Calculated properties

According to SCAN+rVV10, PdY (Cmcm) has a volume of the conventional unit cell (8 atoms) of 175.6 Å³.
According to r2SCAN+D3(BJ)-ATM, Y₂Ba₂O₅ (Ima2) has a volume of the conventional unit cell (Z = 4) of 662.8 Å³.
At the GGA-PBEsol level, RuIr8 (I4/mmm) shows a volume of the conventional unit cell (18 atoms) of 251.3 Å³.
At the BEEF-vdW level, Heusler GaMnRu₂ shows a volume of the conventional unit cell (Z = 4) of 217.6 Å³ and a volume per atom of 13.60 Å³.
According to rVV10+U, half-Heusler BiPtEr has a volume of the conventional unit cell (Z = 4) of 309.1 Å³.
According to HSE, TiNaSe₂ (I4̄m2) has a volume of the conventional unit cell (Z = 2) of 205.3 Å³.
At the WC level, VWRu₂O₈ (Cmmm) shows a volume of the conventional unit cell of 249.1 Å³, a number of atoms in the cell of 24 and a volume per atom of 10.38 Å³.
At the r²SCAN level, TiMg₂SiO₆ (R3) shows a volume of the conventional unit cell (hexagonal axes, Z = 3) of 283.8 Å³.
According to GGA-PBE, ordered PbZr₀.₅Ti₀.₅O₃ (I4/m) has a volume of the conventional unit cell (20 atoms) of 269.1 Å³.
At the GGA-PBEsol level, PbRu3O8 (C2/m) shows a volume of the conventional unit cell of 271.3 Å³ and a number of formula units Z of 2.
According to r²SCAN, Cu₁₁YSi (C2/m) has a volume of the conventional unit cell of 334.9 Å³ and a number of atoms in the cell of 26.
At the r²SCAN level, V₂WC₂Si (P6₃/mmc) shows a volume of the conventional unit cell (12 atoms) of 132.7 Å³ and a volume per atom of 11.06 Å³.
At the HSE level, VZnLa₂O₆ (R3̄) shows a volume of the conventional unit cell (hexagonal axes, 30 atoms) of 359.6 Å³.
According to r²SCAN, SrAlPt2Ga4 (Amm2) has a volume of the conventional unit cell of 295.3 Å³ and a number of atoms in the cell of 16.
According to r2SCAN+rVV10, ZnCs₂BrF₃ (P4mm) has a volume of the conventional unit cell (7 atoms) of 160.9 Å³.
According to r²SCAN, C14 Os₂Hf has a volume of the conventional unit cell of 198.1 Å³ and a number of formula units Z of 4.
At the PET-OMAD-S (machine-learned potential) level, ordered SnSe₀.₂₅Te₀.₇₅ (P4/mmm) shows a volume of the conventional unit cell of 239.1 Å³ and a number of atoms in the cell of 8.
According to MACE-MPA-0 (machine-learned potential), ilmenite KSbO₃ has a volume of the conventional unit cell (hexagonal axes, Z = 6) of 479.8 Å³.
At the r²SCAN level, Mg₂ScSi₂ (P4/mbm) shows a volume of the conventional unit cell of 378.2 Å³, a number of atoms in the cell of 20 and a volume per atom of 18.91 Å³.
According to GGA-PBEsol, beta-GaCo has a volume of the conventional unit cell of 22.84 Å³, a number of formula units Z of 1 and a volume per atom of 11.42 Å³.
At the r2SCAN+rVV10 level, Bi₃Pt₂Ca₃ (Cmcm) shows a volume of the conventional unit cell (Z = 4) of 824.3 Å³.
According to r2SCAN+rVV10, Bi₄RuI₂ (I4/m) has a volume of the conventional unit cell (28 atoms) of 959.0 Å³.
At the r²SCAN level, Al₄PN₃ (P4̄3m) shows a volume of the conventional unit cell of 100.5 Å³, a number of atoms in the cell of 8 and a volume per atom of 12.57 Å³.
According to r²SCAN, ordered Ba₀.₅Sr₀.₅Nb₂O₆ (P2/m) has a volume of the conventional unit cell (18 atoms) of 245.0 Å³.